Simulation summary

Formula; System; Method; Remark; Result
TaC(100)/BeO(101̄0) Schottky contact, coincidence cell 2; -; r2SCAN+rVV10 with HSE06 band edges; this method failed a lab check: a barrier's change between two metals on one substrate; "electron barrier 4.66 eV; hole barrier 4.94 eV"
TiAl(101)/trigonal SiO₂(101̄0) Schottky contact; -; r2SCAN+rVV10 with HSE06 band edges; this method failed a lab check: a barrier's change between two metals on one substrate; "electron barrier 2.44 eV; hole barrier 5.42 eV"
Ag contact on BP(110); -; r2SCAN with HSE06 band edges; "this method failed a lab check: a barrier's change between two contacts on one III–V crystal; this method failed a lab check: a barrier's change between two nitrides or other such compounds on Si or Ge"; "electron barrier 1.18 eV; hole barrier 0.769 eV"
amorphous Ca2Y2O5 on GaN; -; r2SCAN with hybrid band edges; "a learned potential made the glass; this method failed a lab check: barrier for electrons"; electron barrier 1.522 eV
Zr(101̄1)/MgO(100) Schottky contact; -; r2SCAN+rVV10 with HSE06 band edges; this method failed a lab check: a barrier's change between two metals on one substrate; "electron barrier 1.95 eV; hole barrier 4.75 eV"
Pt₂Si(100)/RbI(100) Schottky contact; -; r2SCAN+rVV10 with HSE06 band edges; this method failed a lab check: a barrier's change between two metals on one substrate; "electron barrier 1.98 eV; hole barrier 2.62 eV"
C substituting for As at the Pd(001)/GaAs(001) interface; areal density 1.56 × 10¹⁴ cm⁻²; DFT-HSE06; "an idealized interface; the same calculation in r2SCAN failed its lab check on Si and Ge"; "electron barrier 0.98 eV; hole barrier 0.37 eV"
LaCu₂(101̄1)/KLaTe₂(0001) Schottky contact; -; r2SCAN+rVV10 with HSE06 band edges; this method failed a lab check: a barrier's change between two metals on one substrate; "electron barrier 0.10 eV; hole barrier 1.86 eV"
Ti₃Pt₅ contact on diamond(110); -; r2SCAN with HSE06 band edges; this method failed its lab check; "electron barrier 4.21 eV; hole barrier 1.09 eV"
Pm-3m Ni3Si(110) on R-3m B6As(10-11); -; r2SCAN+rVV10 with HSE06 band edges; this method failed a lab check: a barrier's change between two metals on one substrate; "electron barrier 1.77 eV; hole barrier 1.62 eV"
Sb contact on Cd₂SeTe(001); -; r2SCAN with HSE06 band edges; "this method failed a lab check: a barrier's change between two contacts on one III–V crystal; this method failed a lab check: a barrier's change between two nitrides or other such compounds on Si or Ge"; "electron barrier 0.408 eV; hole barrier 0.688 eV"
Pbcn W2C(010) on Cmce KO(111); -; r2SCAN+rVV10 with HSE06 band edges; this method failed a lab check: a barrier's change between two metals on one substrate; "electron barrier 2.54 eV; hole barrier 1.69 eV"
P-3m1 PdTe2(0001) on R3m InSe(0001); -; r2SCAN+rVV10 with HSE06 band edges; this method failed a lab check: a barrier's change between two metals on one substrate; "electron barrier 0.21 eV; hole barrier 0.92 eV"
MnSb(101̄0)/orthorhombic SrZrO₃(001) Schottky contact; -; r2SCAN+rVV10 with HSE06 band edges; this method failed a lab check: a barrier's change between two metals on one substrate; "electron barrier 1.44 eV; hole barrier 3.86 eV"
ZrCu₅ contact on H-terminated diamond(111); -; r2SCAN with HSE06 band edges; this method failed its lab check; "electron barrier 4.35 eV; hole barrier 0.95 eV"
MoSi₂(001)/rhombohedral CuAlO₂(011̄2) Schottky contact; -; r2SCAN+rVV10 with HSE06 band edges; this method failed a lab check: a barrier's change between two metals on one substrate; "electron barrier 1.71 eV; hole barrier 1.78 eV"
P6/mmm TaB2(10-11) on F-43m BN(110); -; r2SCAN+rVV10 with HSE06 band edges; this method failed a lab check: a barrier's change between two metals on one substrate; "electron barrier 3.08 eV; hole barrier 2.72 eV"
Ti₂AlC(0001)/AlN(101̄0) Schottky contact, coincidence cell 4; -; r2SCAN+rVV10 with HSE06 band edges; this method failed a lab check: a barrier's change between two metals on one substrate; "electron barrier 2.44 eV; hole barrier 3.20 eV"
SrRuO₃(100)/Gd₂O₃(110) Schottky contact; -; r2SCAN+rVV10 with HSE06 band edges; "this method failed a lab check: a barrier's change between two metals on one substrate; 4f levels left out"; "electron barrier 1.63 eV; hole barrier 3.76 eV"
Ta₂O₅(111) (B-type pentoxide structure) with a TiAl(101) overlayer; -; r2SCAN+rVV10 with HSE06 band edges; -; electron barrier 0.53 eV
PdCu₃ contact on AlAs(001); -; r2SCAN with HSE06 band edges; this method failed its lab check; "electron barrier 0.96 eV; hole barrier 1.04 eV"
a-Dy₀.₇Ga₀.₃O₀.₉₁N₀.₃₉ on a GaN substrate; -; r2SCAN with hybrid band edges; "a learned potential made the glass; this method failed a lab check: barrier for electrons; 4f levels left out"; electron barrier 1.016 eV
NbPd₃(001)/WSe₂(0001) Schottky contact; -; r2SCAN+rVV10 with HSE06 band edges; this method failed a lab check: a barrier's change between two metals on one substrate; "electron barrier 0.667 eV; hole barrier 0.749 eV"
Al(110)/Te₃SeO₈(001) Schottky contact; -; r2SCAN+rVV10 with HSE06 band edges; this method failed a lab check: a barrier's change between two metals on one substrate; "electron barrier 0.71 eV; hole barrier 3.20 eV"
LaRu2 on GaN(0001); -; r2SCAN with HSE06 band edges; this method failed its lab check; "electron barrier 0.69 eV; hole barrier 2.47 eV"
Rh₂Sn contact on GaN(101̄0); -; r2SCAN with HSE06 band edges; this method failed its lab check; "electron barrier 1.60 eV; hole barrier 1.56 eV"
NbB contact on β-Ga₂O₃(100); -; r2SCAN with HSE06 band edges; this method failed its lab check; "electron barrier 0.16 eV; hole barrier 4.03 eV"
Sb(0001)/Y₆WO₁₂(101̄1) Schottky contact; -; r2SCAN+rVV10 with HSE06 band edges; this method failed a lab check: a barrier's change between two metals on one substrate; "electron barrier 0.49 eV; hole barrier 3.92 eV"
a-Ga₂Si₂O₇ on an InGaAs₂ substrate; -; r2SCAN with hybrid band edges; "a learned potential made the glass; this method failed its lab check"; "electron barrier 2.518 eV; hole barrier 3.799 eV"
La contact on InAs(100); -; r2SCAN with HSE06 band edges; "this method failed a lab check: a barrier's change between two contacts on one III–V crystal; this method failed a lab check: a barrier's change between two nitrides or other such compounds on Si or Ge"; "electron barrier -0.827 eV; hole barrier 1.08 eV"
single-layer GaSe contacted by Pd(100); -; r2SCAN+rVV10 with HSE06 band edges; this method failed a lab check: a barrier's change between two contacts, against spectra; "electron barrier 1.20 eV; hole barrier 1.79 eV"
PdHg(111)/YF₃(010) Schottky contact; -; r2SCAN+rVV10 with HSE06 band edges; this method failed a lab check: a barrier's change between two metals on one substrate; "electron barrier 3.63 eV; hole barrier 6.68 eV"